First-principles data

Compound	Space group	Theory	Remark	Result
orthorhombic Hf2ZrMoSi4	#47	PET-OMAD-S (machine-learned potential)	-	volume of the conventional unit cell (8 atoms) 131.6 Å³; volume per atom 16.45 Å³
monoclinic lanthanum disilicate (La2Si2O7)	#12	DFT (r2SCAN)	-	volume of the conventional unit cell (Z = 2) 322.8 Å³; volume per atom 14.67 Å³
tetragonal CaNi4AsP2	#123	MS-B86bl	-	unit cell volume (Z = 1) 111.1 Å³; volume per atom 13.89 Å³
orthorhombic Mg2In2I3BrCl2	#69	DFT (r2SCAN)	-	volume of the conventional unit cell 1274 Å³; number of atoms in the cell 40
Ga2Al3N5	I4/mmm	DFT (r2SCAN)	-	volume of the conventional unit cell (20 atoms) 174.5 Å³; volume per atom 8.723 Å³
orthorhombic HfTi2WN4	#25	DFT (r2SCAN)	-	volume of the conventional unit cell 80.94 Å³; number of atoms in the cell 8; volume per atom 10.12 Å³
MgCd5Te6	Pm	hybrid DFT (HSE06)	-	unit cell volume 421.0 Å³; number of atoms in the cell 12
orthorhombic LaCoRhPt3	#74	hybrid DFT (HSE06)	not the ground state	volume of the conventional unit cell 432.4 Å³; number of atoms in the cell 24